1. Ag₂P₂O₇ [No. 12]: PBEsol ΘD (elastic) 363.9 K
2. Sr₅Zr₃F₂₂ (011) [No. 18], F-terminated, with 2 F, F and F beneath: r2SCAN height of occupied surface states above the valence-band maximum (VBM) 0.27 eV, isotropic part of the surface stress tensor (positive for tension) 1.3 N/m
3. ZnIn₂TeS₃ [No. 10]: r2SCAN+rVV10 m*h,b 0.18 m₀, mh* (∥ a) 1.4 m₀
4. ZrSe₃ [No. 11], holes: PBEsol on HSE06 bands + SOC total density-of-states effective mass at 300 K 1.0 m₀, effective density of states N_eff at 300 K 2.6 ×10¹⁹ per cm³, calculated Seebeck coefficient S at 300 K and 1 × 10¹⁸ cm⁻³ 450 μV K⁻¹, PF_max (model, 300 K) 8.1 μW/(cm K²), optical permittivity ε_opt 9.40, static dielectric constant 13.2
5. Sr₂NiRh₄As₃ [No. 115]: r2SCAN average Bader volume of Sr 16.9 Å^3, average Bader volume of Ni 13.8 Å^3, average Bader volume of Rh 19.3 Å^3, average Bader volume of As 18.8 Å^3
6. BaCaGeSe₄ [No. 11]: r2SCAN+rVV10 average Bader volume of Ba 27.6 Å^3, average Bader volume of Ca 14.6 Å^3, average Bader volume of Ge 14.4 Å^3, average Bader volume of Se 35.5 Å^3
7. CaPd(BO₃)₂ [No. 148], holes: r2SCAN + SOC Seebeck coefficient at 600 K and a carrier concentration of 1e+18 cm⁻³ 820 μV K⁻¹, Seebeck coefficient at 600 K and a carrier concentration of 1e+19 cm⁻³ 621 μV K⁻¹, Seebeck coefficient at 600 K and a carrier concentration of 1e+20 cm⁻³ 423 μV K⁻¹, Seebeck coefficient at 600 K and a carrier concentration of 1e+21 cm⁻³ 226 μV K⁻¹
8. HfSnS₃ [No. 62], Sn-site vacancy, at the chemical potential limit most favorable to the defect: r2SCAN+rVV10 with HSE06 band edges (remark: further charges may be stable) formation energy with the Fermi level at midgap 1.07 eV
9. Ni₄Zn₃Al [No. 123]: r2SCAN reflectance at 450 nm 39 %, reflectance at 550 nm 55 %, reflectance at 633 nm 62 %, reflectance at 650 nm 62 %
10. CoNiB₂ [No. 26]: optPBE-vdW ΔEf -0.3 eV/atom
11. UCr₅P₃ (101̄) [No. 11], U-terminated, with 2 Cr beneath: r2SCAN μ_loc (topmost U atoms) 2.41 Bohr magnetons, μ_loc (topmost Cr atoms) 3.28 Bohr magnetons
12. Ti₄Nb₂C₃Sb₃ [No. 15]: r2SCAN NN Ti–C separation 2.15 Å, NN Nb–C separation 2.19 Å, NN Ti–Sb separation 2.86 Å
13. Sc₂In₂AlN₅ [No. 160]: r2SCAN+D3(BJ) low-frequency dielectric constant 35
14. Li₂Se₂O₇ [No. 62]: r2SCAN electron effective mass 0.81 m₀
15. Fe₃Mo₂O₉ [No. 4]: r2SCAN+U magnetization allowing for noncollinear spins 0.03 T, net magnetic moment per magnetic atom with unconstrained spin directions 0.07 Bohr magnetons
16. GaBr₃ [No. 14]: r2SCANh ΔEf -1.0 eV/atom [measured: GaBr3 (phase not stated): formation enthalpy = -92.4 kcal/mol (298 K)]